{"compound": "B4 Cs2 O9 Si1", "space_group": "C2", "method": "r2SCAN", "energy spacing of the two uppermost valence bands [eV]": 0.41}
{"compound": "Ag3ReBr2Cl6", "space_group": "C2/m", "method": "r2SCAN+rVV10", "ρλ along the worst axis [×10⁻¹⁶ Ω m²]": 232, "spin polarization of the current [%]": 100}
{"compound": "Ag1 Au1 P3", "space_group": "C2/m", "method": "r2SCAN + SOC", "remark": "The undoped crystal's own electrons and holes change the coefficient by 10 μV/K or more up to 10¹⁸ per cm³ at 300 K, up to 10¹⁹ at 600 K and up to 10²⁰ at 900 K, and the second set's often at heavier doping and lower temperature too. Those values, of which some even have their sign reversed, hang on the gap, and on giving electrons and holes the same relaxation time. r2SCAN usually makes a gap too narrow. HSE06 gives these bands a gap of 0.56 eV", "smallest principal value of intrinsic σ/τ at 300 K [×10¹⁸ per Ω m s]": 0.021, "smallest principal value of intrinsic σ/τ at 600 K [×10¹⁸ per Ω m s]": 0.32, "smallest principal value of intrinsic σ/τ at 900 K [×10¹⁸ per Ω m s]": 1.0}
{"compound": "LaMgZn2", "space_group": "Fm-3m", "method": "r2SCAN", "ΔEf [eV per atom]": -0.34}
{"compound": "CrAuSe4", "space_group": "P2/m", "system": "spins parallel", "method": "PBEsol", "length of lattice vector a [angstrom]": 4.937, "unit-cell parameter b [angstrom]": 3.699, "c [angstrom]": 6.982, "mass density [g/cm³]": 7.358, "nearest-neighbor distance averaged over all atoms [angstrom]": 2.479}
{"compound": "Cu2 Ge1 Hg1 S3 Se1", "space_group": "Cm", "system": "free holes", "method": "HSE06 + SOC", "largest ratio of power factor to scattering time at 300 K with a thermopower of at least 100 μV/K in magnitude [×10¹⁰ W/(m K² s)]": 13}
{"compound": "V2PtGa", "space_group": "P4/mmm", "method": "r2SCAN", "remark": "The state that began with all its spins parallel has moments of quite other sizes, and lies 114 meV per spin above this order in r2SCAN, which is far less than in the model. So its spins don't follow the model, and none of these values can be relied on", "mean local plus induced spin moment per V atom [μ_B]": 1.73}
{"compound": "WRu2Ni", "space_group": "P4/mmm", "system": "+2% uniaxial strain along [001]", "method": "r2SCAN", "length of lattice vector a [angstrom]": 3.792, "c [angstrom]": 3.716, "mass density [g/cm³]": 13.82, "nearest-neighbor distance averaged over all atoms [angstrom]": 2.655, "d_min(Ru–first shell) [angstrom]": 2.655, "largest Ru–ligand distance in the first coordination shell [angstrom]": 2.682}